Q: What does r²SCAN+rVV10 give for Ni2ZrS4 (nickel zirconium sulfide) (C2/m)?
A: The magnetic moment per formula unit is 0.00 μB.

Q: What does r2SCAN give for the Ta-Ir-Au compound Ta6IrAu (Pm-3)?
A: The magnetic moment per formula unit is 0.00 μB.

Q: What does PBEsol give for the Co-Pt compound CoPt8 (I4/mmm)?
A: The magnetic moment per formula unit is 3.95 μB.

Task: estimate the r²SCAN+rVV10 result for Ti2GeO6 (P321).
Answer: magnetic moment per formula unit 0.00 μB

Task: estimate the r²SCAN+rVV10 result for BeCdSi2P4 (I-42m).
Answer: magnetic moment per formula unit 0.00 μB

Q: What does r²SCAN+rVV10 give for CsRb2Np3S8 (cesium rubidium neptunium sulfide) (R3m)?
A: The magnetic moment per formula unit is 3.00 μB.

Q: What does rVV10 give for MoPt2-type VPt2?
A: The magnetic moment per formula unit is 0.00 μB.

Q: What does PBE+D3(BJ) give for WVS2Te2 (P3m1) (remark: another spin order may be lower)?
A: The magnetic moment per formula unit is 0.78 μB.

Q: What does revTPSS give for Mn6GaGe (manganese gallium germanide) (P4/mmm)?
A: The magnetic moment per formula unit is 2.70 μB.

Task: estimate the r2SCAN result for Cs2NiI6 (cesium nickel iodide) (Fm-3m).
Answer: magnetic moment per formula unit 0.00 μB

Task: estimate the r2SCAN result for Y4Pd3Pb4 (R3).
Answer: magnetic moment per formula unit 0.00 μB

Task: estimate the PBEsol result for the Ni-Fe compound NiFe (Pm-3m).
Answer: magnetic moment per formula unit 3.41 μB

Q: What does r2SCAN give for the Mo-Ni-Cu compound MoNi2Cu (I4/mmm)?
A: The magnetic moment per formula unit is 1.17 μB.

Q: What does r2SCAN give for SrErS2 (strontium erbium sulfide) (R-3m) (remark: 4f moments left out)?
A: The magnetic moment per formula unit is 0.00 μB.

Q: What does r²SCAN+rVV10 give for La2ZnNiS6 (lanthanum zinc nickel sulfide) (P212121)?
A: The magnetic moment per formula unit is 0.00 μB.

Task: estimate the MS-PBEl result for the Fe-Co-Zn compound FeCo5Zn2 (I4/mmm) (remark: another spin order may be lower).
Answer: magnetic moment per formula unit 10.50 μB

Q: What does HSE06 give for KGaSb4 (potassium gallium antimonide) (Pnma)?
A: The magnetic moment per formula unit is 0.00 μB.

Q: What does r²SCAN+rVV10 give for Nb3Se3S (P63/m)?
A: The magnetic moment per formula unit is 0.00 μB.

Q: What does r2SCAN give for Rh2GaAs (rhodium gallium arsenide) (Pmc21)?
A: The magnetic moment per formula unit is 0.00 μB.

Task: estimate the v2-sregTM result for TiGaO3 (titanium gallium oxide) (R3c) (remark: another spin order may be lower).
Answer: magnetic moment per formula unit 1.00 μB

Task: estimate the r²SCAN+rVV10 result for HfOS (P213).
Answer: magnetic moment per formula unit 0.00 μB

Task: estimate the r2SCAN result for NaGaH8 (sodium gallium hydride) (C2221).
Answer: magnetic moment per formula unit 0.00 μB

Task: estimate the HSE06+D3 result for BiSI (P3m1).
Answer: magnetic moment per formula unit 0.00 μB

Q: What does PBEsol give for Fe6InSi (iron indium silicide) (R-3m) (remark: another spin order may be lower)?
A: The magnetic moment per formula unit is 11.13 μB.